Computed values

At the r²SCAN with HSE06 band edges level, a substitutional Ni impurity at the Hf site (Ni_Hf) in rhombohedral Sr7HfB6O18 (R-3) (remark: further charges may be stable) shows a ZPL (e⁻ capture at q = -1) of 3.93 eV, a Franck-Condon shift dFC for capture of an electron by a center of charge -1 of 1.21 eV, an average phonon energy for electron capture in charge state -1 of 80 meV, a Huang–Rhys factor S (lower bound, electron capture, q = -1) of 15.2 and an emission maximum assuming radiative electron capture by a center of charge -1 of 2.72 eV.
At the r²SCAN with HSE06 band edges level, antisite Ta on the La sublattice (Ta_La) in monoclinic lanthanum tantalate (remark: further charges may be stable) shows a ZPL energy for hole capture by the +1 charge state of 4.29 eV, a reorganisation energy λ for hole capture by a centre of charge +1 of 0.88 eV, an average phonon energy ⟨ħω⟩ for hole trapping at a defect of charge +1 of 72 meV, a lower bound on the Huang–Rhys factor S for hole capture in charge state +1 of 12.2, a classical NMP hole-capture barrier (initial charge state +1) of 3.30 eV and a vertical emission energy for radiative hole capture by the +1 state of 3.41 eV.
At the r²SCAN+rVV10 with HSE06 band edges level, a S self-interstitial (S_i) in orthorhombic strontium indium sulfide (SrIn2S4) (Fddd) shows a ZPL energy for hole capture by the -2 charge state of 1.75 eV, a reorganisation energy λ for hole capture by a centre of charge -2 of 0.74 eV, an average phonon energy ⟨ħω⟩ for hole trapping at a defect of charge -2 of 15 meV, a lower bound on the Huang–Rhys factor S for hole capture in charge state -2 of 50.9, a classical NMP hole-capture barrier (initial charge state -2) of 0.34 eV and a vertical emission energy for radiative hole capture by the -2 state of 1.01 eV.
According to r²SCAN+rVV10 with HSE06 band edges, Li on Cd's site in defect chalcopyrite CdAl2Te4 (I-4) (remark: further charges may be stable) has a ZPL (e⁻ capture at q = 0) of 2.18 eV, a Franck-Condon shift dFC for capture of an electron by a center of charge 0 of 0.28 eV, an average phonon energy for electron capture in charge state 0 of 27 meV, a Huang–Rhys factor S (lower bound, electron capture, q = 0) of 10.5, a classical CC-diagram barrier to nonradiative electron trapping by a defect of charge 0 of 3.18 eV and an emission maximum assuming radiative electron capture by a center of charge 0 of 1.90 eV.
According to r²SCAN+rVV10 with HSE06 band edges, Se vacancy in Cd5SeS4 (R3m) (remark: further charges may be stable) has a ZPL energy for hole capture by the +1 charge state of 1.08 eV, a reorganisation energy λ for hole capture by a centre of charge +1 of 1.24 eV, an average phonon energy ⟨ħω⟩ for hole trapping at a defect of charge +1 of 9 meV, a lower bound on the Huang–Rhys factor S for hole capture in charge state +1 of 130.9 and a classical NMP hole-capture barrier (initial charge state +1) of 0.00 eV.
According to r²SCAN with HSE06 band edges, antisite Ge on the B sublattice (Ge_B) in rhombohedral CaGeB2O6 (R-3) has a ZPL energy for hole capture by the -1 charge state of 4.66 eV, a reorganisation energy λ for hole capture by a centre of charge -1 of 1.57 eV, an average phonon energy ⟨ħω⟩ for hole trapping at a defect of charge -1 of 65 meV, a classical NMP hole-capture barrier (initial charge state -1) of 1.52 eV, a vertical emission energy for radiative hole capture by the -1 state of 3.09 eV and an emission FWHM at 300 K for hole capture in charge state -1 of 0.82 eV.
According to r²SCAN+rVV10 with HSE06 band edges, interstitial Cd in CdZnTe2 (P3m1) (remark: further charges may be stable) has a ZPL (e⁻ capture at q = +2) of 0.87 eV, a Franck-Condon shift dFC for capture of an electron by a center of charge +2 of 0.15 eV, an average phonon energy for electron capture in charge state +2 of 16 meV, a Huang–Rhys factor S (lower bound, electron capture, q = +2) of 9.6, a classical CC-diagram barrier to nonradiative electron trapping by a defect of charge +2 of 0.87 eV and an emission maximum assuming radiative electron capture by a center of charge +2 of 0.72 eV.
At the r²SCAN with HSE06 band edges level, a vacancy on the Na sublattice (V_Na) in rhombohedral W2Ag3Na3O6F6 (R-3) (Wyckoff position 3a (0, 0, 0)) (remark: further charges may be stable) shows a ZPL (e⁻ capture at q = 0) of 2.86 eV, a Franck-Condon shift dFC for capture of an electron by a center of charge 0 of 0.68 eV, an average phonon energy for electron capture in charge state 0 of 63 meV, a classical CC-diagram barrier to nonradiative electron trapping by a defect of charge 0 of 1.74 eV, an emission maximum assuming radiative electron capture by a center of charge 0 of 2.18 eV and an emission linewidth at 300 K for electron capture by the 0 charge state of 0.53 eV.
At the r²SCAN with HSE06 band edges level, a substitutional Co impurity at the Si site (Co_Si) in tetragonal silicon disulfide (I-42d) shows a ZPL energy for hole capture by the -2 charge state of 2.65 eV, a reorganisation energy λ for hole capture by a centre of charge -2 of 0.28 eV, an average phonon energy ⟨ħω⟩ for hole trapping at a defect of charge -2 of 57 meV, a lower bound on the Huang–Rhys factor S for hole capture in charge state -2 of 5.0, a classical NMP hole-capture barrier (initial charge state -2) of 4.93 eV and a vertical emission energy for radiative hole capture by the -2 state of 2.37 eV.
According to r²SCAN+rVV10 with HSE06 band edges, a vacancy on the H sublattice (V_H) in orthorhombic C6H7BrO3 (P212121) (Wyckoff position 4a (0.18, 0.22, 0.18)) (remark: further charges may be stable) has a ZPL energy for hole capture by the -1 charge state of 3.32 eV, a reorganisation energy λ for hole capture by a centre of charge -1 of 0.83 eV, an average phonon energy ⟨ħω⟩ for hole trapping at a defect of charge -1 of 99 meV, a classical NMP hole-capture barrier (initial charge state -1) of 1.85 eV, a vertical emission energy for radiative hole capture by the -1 state of 2.49 eV and an emission FWHM at 300 K for hole capture in charge state -1 of 0.69 eV.
According to r²SCAN with HSE06 band edges, the H interstitial (H_i) in monoclinic lithium orthoniobate (Li3NbO4) (P2/c) (remark: further charges may be stable) has a ZPL energy for hole capture by the -1 charge state of 4.54 eV, a reorganisation energy λ for hole capture by a centre of charge -1 of 2.69 eV, an average phonon energy ⟨ħω⟩ for hole trapping at a defect of charge -1 of 68 meV, a lower bound on the Huang–Rhys factor S for hole capture in charge state -1 of 39.5, a classical NMP hole-capture barrier (initial charge state -1) of 0.32 eV and a vertical emission energy for radiative hole capture by the -1 state of 1.85 eV.
According to r²SCAN+rVV10 with HSE06 band edges, a vacancy on the S sublattice (V_S) in rhombohedral InCdAsS (R3m) has a ZPL energy for hole capture by the +1 charge state of 0.54 eV, a reorganisation energy λ for hole capture by a centre of charge +1 of 0.76 eV, an average phonon energy ⟨ħω⟩ for hole trapping at a defect of charge +1 of 10 meV, a lower bound on the Huang–Rhys factor S for hole capture in charge state +1 of 73.9 and a classical NMP hole-capture barrier (initial charge state +1) of 0.02 eV.
According to DD-RSH-CAM, a N self-interstitial (N_i) in orthorhombic Si2CN4 (Aea2) has a ZPL (e⁻ capture at q = 0) of 4.11 eV, a Franck-Condon shift dFC for capture of an electron by a center of charge 0 of 1.34 eV, an average phonon energy for electron capture in charge state 0 of 133 meV, a classical CC-diagram barrier to nonradiative electron trapping by a defect of charge 0 of 1.43 eV, an emission maximum assuming radiative electron capture by a center of charge 0 of 2.77 eV and an emission linewidth at 300 K for electron capture by the 0 charge state of 1.00 eV.
At the r²SCAN with HSE06 band edges level, a vacancy on the O sublattice (V_O) in rock-salt barium oxide (Fm-3m) (remark: further charges may be stable) shows a ZPL energy for hole capture by the +1 charge state of 2.30 eV, a reorganisation energy λ for hole capture by a centre of charge +1 of 0.59 eV, an average phonon energy ⟨ħω⟩ for hole trapping at a defect of charge +1 of 38 meV, a lower bound on the Huang–Rhys factor S for hole capture in charge state +1 of 15.4, a classical NMP hole-capture barrier (initial charge state +1) of 1.25 eV and a vertical emission energy for radiative hole capture by the +1 state of 1.72 eV.
According to r²SCAN with HSE06 band edges, an O self-interstitial (O_i) in trigonal Bi2BaO6 (P-31m) has a ZPL energy for hole capture by the 0 charge state of 1.71 eV and a classical NMP hole-capture barrier (initial charge state 0) of 0.11 eV.
According to r²SCAN+rVV10 with HSE06 band edges, a substitutional N impurity at the O site (N_O) in orthorhombic cesium peroxide (Cs2O2) (Immm) has a ZPL energy for hole capture by the -1 charge state of 2.77 eV, a reorganisation energy λ for hole capture by a centre of charge -1 of 0.79 eV, an average phonon energy ⟨ħω⟩ for hole trapping at a defect of charge -1 of 88 meV, a classical NMP hole-capture barrier (initial charge state -1) of 1.24 eV, a vertical emission energy for radiative hole capture by the -1 state of 1.98 eV and an emission FWHM at 300 K for hole capture in charge state -1 of 0.64 eV.